First-principles data

compound; symmetry; functional; result
In2SiS4; I222; r²SCAN+rVV10; unit cell volume (Z = 2) 362.9 Å³
Sn3Zn3Se4Te2; P3m1; PBEsol; cell volume V (12 atoms) 367.3 Å³
In3BP4; Amm2; GFN1-xTB (tight binding); "volume of the unit cell 363.7 Å³; number of formula units Z 2"
NaAlSi; F-43m; r2SCAN; "volume of the conventional unit cell 244.6 Å³; number of formula units Z 4"
Ba4SrTe5; I4/mmm; PET-OMat-S (machine-learned potential); "conventional cell volume 866.9 Å³; number of atoms in the cell 20; volume per atom 43.34 Å³"
BaTeI; Immm; r²SCAN+rVV10; "cell volume V (12 atoms) 519.5 Å³; volume per atom 43.29 Å³"
LiIn(CN2)2; Pbcn; r2SCAN; "conventional cell volume 379.2 Å³; number of atoms in the cell 32"
Y3NiZn3Ge2; P-62m; r2SCAN; "cell volume 170.1 Å³; number of atoms in the cell 9"
LaZnPO; R-3m; r2SCAN; "unit cell volume (hexagonal axes) 443.6 Å³; number of atoms in the cell 24; volume per atom 18.49 Å³"
Sr2Cu3AgGa4; P-4m2; r2SCAN; unit cell volume (10 atoms) 194.4 Å³
YSiCl5; C2/m; r²SCAN+D4; "cell volume V 857.1 Å³; number of atoms in the cell 28; volume per atom 30.61 Å³"
CoNiTe2O2; P4mm; OFR2; unit cell volume (Z = 1) 104.6 Å³
K2PdCl4; I4/mmm; MACE-MPA-0 (machine-learned potential); "unit cell volume 392.9 Å³; number of formula units Z 2; volume per atom 28.06 Å³"
AlInN2; R-3m; LDA; "conventional cell volume (hexagonal axes) 122.4 Å³; number of atoms in the cell 12"
Mg2TiSiO6; R-3; HSE06; "unit cell volume (hexagonal axes) 567.6 Å³; number of atoms in the cell 60"
Si3Ge2Sn; P3m1; PBE; "volume of the conventional unit cell 143.3 Å³; number of atoms in the cell 6"
BaGeF; R-3m; r2SCAN; "unit cell volume (hexagonal axes) 431.5 Å³; number of formula units Z 6"
Ti3W4C7; R-3m; r2SCAN; "cell volume (hexagonal axes) 427.6 Å³; number of formula units Z 3"
Bi2MnTe4; R-3m; vdW-DF-cx; "volume of the unit cell (hexagonal axes) 646.6 Å³; number of formula units Z 3"
CuN3; I41/a; optB86b-vdW; "volume of the conventional unit cell 391.4 Å³; number of atoms in the cell 32"
GeSi7; P-43m; r2SCAN; cell volume V (8 atoms) 163.5 Å³
B2NP; Cm; PET-OMat-S (machine-learned potential); unit cell volume (Z = 8) 287.8 Å³
Zr3Pd5In; P4/nmm; r2SCAN; "volume of the conventional unit cell 322.7 Å³; number of formula units Z 2"
theta-TaN; P-6m2; MACE-MPA-0 (machine-learned potential); cell volume V (2 atoms) 21.71 Å³